DFT results

| Formula | Space group | Method | Result |
|---|---|---|---|
| Ni2RhBi4 | C2/m | DFT-r2SCAN | partial DOS of Ni 3d states at E_F per eV and Ni atom 0.48; partial DOS of Rh 4d states at E_F per eV and Rh atom 0.64; partial DOS of Bi 6s states at E_F per eV and Bi atom 0.045; partial DOS of Bi 6p states at E_F per eV and Bi atom 0.39 |
| orthorhombic Ta6W5Cr | Immm, #71 | DFT-r2SCAN | partial DOS of Ta 5d states at E_F per eV and Ta atom 0.39; partial DOS of W 5d states at E_F per eV and W atom 0.51; partial DOS of Cr 3d states at E_F per eV and Cr atom 0.71 |
| trigonal Ti3CrIn2C2 | P3m1, #156 | DFT-r2SCAN | partial DOS of Ti 3d states at E_F per eV and Ti atom 0.46; partial DOS of Cr 3d states at E_F per eV and Cr atom 0.43; partial DOS of In 5s states at E_F per eV and In atom 0.034; partial DOS of In 5p states at E_F per eV and In atom 0.14; partial DOS of C 2p states at E_F per eV and C atom 0.039 |
| orthorhombic CaRhAl4 | Pmma, #51 | DFT-r2SCAN | partial DOS of Ca 3d states at E_F per eV and Ca atom 0.21; partial DOS of Rh 4d states at E_F per eV and Rh atom 0.19; partial DOS of Al 3p states at E_F per eV and Al atom 0.23 |
| tetragonal La2ScPd3Sn4 | P-4m2, #115 | DFT-r2SCAN | partial DOS of La 5d states at E_F per eV and La atom 0.42; partial DOS of La 4f states at E_F per eV and La atom 0.075; partial DOS of Sc 3d states at E_F per eV and Sc atom 0.64; partial DOS of Pd 4d states at E_F per eV and Pd atom 0.22; partial DOS of Sn 5s states at E_F per eV and Sn atom 0.041; partial DOS of Sn 5p states at E_F per eV and Sn atom 0.34 |
| cubic LiPt2 | Fd-3m, #227 | DFT-r2SCAN | partial DOS of Pt 5d states at E_F per eV and Pt atom 0.44 |
| orthorhombic Hf5Ti | Imm2, #44 | DFT-r2SCAN | partial DOS of Hf 5d states at E_F per eV and Hf atom 0.52; partial DOS of Ti 3d states at E_F per eV and Ti atom 0.95 |
| ZnGa3Al2 | P-1 | DFT-r2SCAN | partial DOS of Zn 3d states at E_F per eV and Zn atom 0.013; partial DOS of Ga 4s states at E_F per eV and Ga atom 0.095; partial DOS of Ga 4p states at E_F per eV and Ga atom 0.29; partial DOS of Al 3p states at E_F per eV and Al atom 0.22 |
| monoclinic Sc2FeSnSi | C2/m, #12 | DFT-r2SCAN | partial DOS of Sc 3d states at E_F per eV and Sc atom 0.60; partial DOS of Fe 3d states at E_F per eV and Fe atom 0.69; partial DOS of Sn 5s states at E_F per eV and Sn atom 0.012; partial DOS of Sn 5p states at E_F per eV and Sn atom 0.16; partial DOS of Si 3p states at E_F per eV and Si atom 0.12 |
| tetragonal WMo9 | P4/mmm, #123 | DFT-r2SCAN | partial DOS of W 5d states at E_F per eV and W atom 0.37; partial DOS of Mo 4d states at E_F per eV and Mo atom 0.48 |
| orthorhombic Ba3AuIn | Fmmm, #69 | DFT-r2SCAN | partial DOS of Ba 5d states at E_F per eV and Ba atom 0.76; partial DOS of Au 5d states at E_F per eV and Au atom 0.032; partial DOS of In 5s states at E_F per eV and In atom 0.039; partial DOS of In 5p states at E_F per eV and In atom 0.44 |
| tetragonal Sc2OsTl | P4/mmm, #123 | DFT-r2SCAN | partial DOS of Sc 3d states at E_F per eV and Sc atom 0.27; partial DOS of Os 5d states at E_F per eV and Os atom 0.18; partial DOS of Tl 6s states at E_F per eV and Tl atom 0.038; partial DOS of Tl 6p states at E_F per eV and Tl atom 0.34 |
| cubic IrPdAl2 | Fm-3m, #225 | DFT-r2SCAN | partial DOS of Ir 5d states at E_F per eV and Ir atom 0.57; partial DOS of Pd 4d states at E_F per eV and Pd atom 0.32; partial DOS of Al 3p states at E_F per eV and Al atom 0.23 |
| orthorhombic Y2Zn5Al3 | Ibam, #72 | DFT-r2SCAN | partial DOS of Y 4d states at E_F per eV and Y atom 0.75; partial DOS of Zn 3d states at E_F per eV and Zn atom 0.012; partial DOS of Al 3p states at E_F per eV and Al atom 0.30 |
| orthorhombic Mg8RhPd2 | Immm, #71 | DFT-r2SCAN | partial DOS of Rh 4d states at E_F per eV and Rh atom 0.45; partial DOS of Pd 4d states at E_F per eV and Pd atom 0.11 |
| monoclinic Cu2IrO5 | C2/c, #15 | DFT-r2SCAN | partial DOS of Cu 3d states at E_F per eV and Cu atom 0.47; partial DOS of Ir 5d states at E_F per eV and Ir atom 0.78; partial DOS of O 2p states at E_F per eV and O atom 0.29 |
| rhombohedral La2Pt7 | R-3m, #166 | DFT-r2SCAN | partial DOS of La 5d states at E_F per eV and La atom 0.44; partial DOS of La 4f states at E_F per eV and La atom 0.062; partial DOS of Pt 5d states at E_F per eV and Pt atom 0.76 |
| orthorhombic SrAg2Au3 | Cmcm, #63 | DFT-r2SCAN | partial DOS of Sr 4d states at E_F per eV and Sr atom 0.30; partial DOS of Ag 4d states at E_F per eV and Ag atom 0.054; partial DOS of Au 5d states at E_F per eV and Au atom 0.061 |
| orthorhombic Hf3Ga3Al | Cmcm, #63 | DFT-r2SCAN | partial DOS of Hf 5d states at E_F per eV and Hf atom 0.79; partial DOS of Ga 4s states at E_F per eV and Ga atom 0.009; partial DOS of Ga 4p states at E_F per eV and Ga atom 0.16; partial DOS of Al 3p states at E_F per eV and Al atom 0.11 |
| orthorhombic Ba6Ag5In | Immm, #71 | DFT-r2SCAN | partial DOS of Ba 5d states at E_F per eV and Ba atom 1.04; partial DOS of Ag 4d states at E_F per eV and Ag atom 0.036; partial DOS of In 5s states at E_F per eV and In atom 0.030; partial DOS of In 5p states at E_F per eV and In atom 1.06 |
| orthorhombic Mn3Al2Ge | Cmmm, #65 | DFT-r2SCAN | partial DOS of Mn 3d states at E_F per eV and Mn atom 0.59; partial DOS of Al 3p states at E_F per eV and Al atom 0.16; partial DOS of Ge 4s states at E_F per eV and Ge atom 0.013; partial DOS of Ge 4p states at E_F per eV and Ge atom 0.16 |
| Rh5AgZn6 | Immm | DFT-r2SCAN | partial DOS of Rh 4d states at E_F per eV and Rh atom 0.65; partial DOS of Ag 4d states at E_F per eV and Ag atom 0.058; partial DOS of Zn 3d states at E_F per eV and Zn atom 0.015 |
| Sr2Pd3GeSb4 | P-4m2 | DFT-r2SCAN | partial DOS of Sr 4d states at E_F per eV and Sr atom 0.18; partial DOS of Pd 4d states at E_F per eV and Pd atom 0.26; partial DOS of Ge 4s states at E_F per eV and Ge atom 0.081; partial DOS of Ge 4p states at E_F per eV and Ge atom 0.22; partial DOS of Sb 5s states at E_F per eV and Sb atom 0.039; partial DOS of Sb 5p states at E_F per eV and Sb atom 0.39 |
| rhombohedral RhPd2AgIn4 | R-3m, #166 | DFT-r2SCAN | partial DOS of Rh 4d states at E_F per eV and Rh atom 0.89; partial DOS of Pd 4d states at E_F per eV and Pd atom 0.23; partial DOS of Ag 4d states at E_F per eV and Ag atom 0.039; partial DOS of In 5s states at E_F per eV and In atom 0.099; partial DOS of In 5p states at E_F per eV and In atom 0.32 |
| Y2Ru2Ga | Immm | DFT-r2SCAN | partial DOS of Y 4d states at E_F per eV and Y atom 0.46; partial DOS of Ru 4d states at E_F per eV and Ru atom 0.96; partial DOS of Ga 4s states at E_F per eV and Ga atom 0.034; partial DOS of Ga 4p states at E_F per eV and Ga atom 0.30 |
| tetragonal Ca4Au3Ge | I4/mmm, #139 | DFT-r2SCAN | partial DOS of Ca 3d states at E_F per eV and Ca atom 0.38; partial DOS of Au 5d states at E_F per eV and Au atom 0.041; partial DOS of Ge 4s states at E_F per eV and Ge atom 0.021; partial DOS of Ge 4p states at E_F per eV and Ge atom 0.59 |
| tetragonal Sr2Ir3PdAs4 | P-4m2, #115 | DFT-r2SCAN | partial DOS of Sr 4d states at E_F per eV and Sr atom 0.27; partial DOS of Ir 5d states at E_F per eV and Ir atom 0.51; partial DOS of Pd 4d states at E_F per eV and Pd atom 0.36; partial DOS of As 4s states at E_F per eV and As atom 0.023; partial DOS of As 4p states at E_F per eV and As atom 0.31 |
| rhombohedral CaAgAu2Zn4 | R-3m, #166 | DFT-r2SCAN | partial DOS of Ca 3d states at E_F per eV and Ca atom 0.45; partial DOS of Ag 4d states at E_F per eV and Ag atom 0.030; partial DOS of Au 5d states at E_F per eV and Au atom 0.063; partial DOS of Zn 3d states at E_F per eV and Zn atom 0.005 |
| Sr2Rh2Al | C2/c | DFT-r2SCAN | partial DOS of Sr 4d states at E_F per eV and Sr atom 0.25; partial DOS of Rh 4d states at E_F per eV and Rh atom 0.31; partial DOS of Al 3p states at E_F per eV and Al atom 0.37 |
| orthorhombic Ag2Nb3AsS6 | Amm2, #38 | DFT-r2SCAN | partial DOS of Ag 4d states at E_F per eV and Ag atom 0.25; partial DOS of Nb 4d states at E_F per eV and Nb atom 1.09; partial DOS of As 4s states at E_F per eV and As atom 0.027; partial DOS of As 4p states at E_F per eV and As atom 1.52; partial DOS of S 3p states at E_F per eV and S atom 0.20 |
| orthorhombic Pr3Cu4Sn4 | Immm, #71 | DFT-r2SCAN | partial DOS of Pr 5d states at E_F per eV and Pr atom 0.34; partial DOS of Cu 3d states at E_F per eV and Cu atom 0.069; partial DOS of Sn 5s states at E_F per eV and Sn atom 0.011; partial DOS of Sn 5p states at E_F per eV and Sn atom 0.20 |
| tetragonal YPd15Sn4 | P4/mmm, #123 | DFT-r2SCAN | partial DOS of Y 4d states at E_F per eV and Y atom 0.15; partial DOS of Pd 4d states at E_F per eV and Pd atom 0.090; partial DOS of Sn 5s states at E_F per eV and Sn atom 0.012; partial DOS of Sn 5p states at E_F per eV and Sn atom 0.12 |